CrYF6 (Fm-3m) by r2SCAN+rVV10 → unit-cell volume (Z = 4) 537.1 Å³, volume per atom 16.79 Å³
Rb2PdSe2 (Immm) by DFT-LDA → conventional cell volume (10 atoms) 274.6 Å³
CoLaSrO4 (Cmcm) by GGA-PBE → volume of the unit cell 366.4 Å³, number of atoms in the cell 28
IrCo3Ge4 (C2/m) by HSE12s → cell volume 217.5 Å³, number of atoms in the cell 16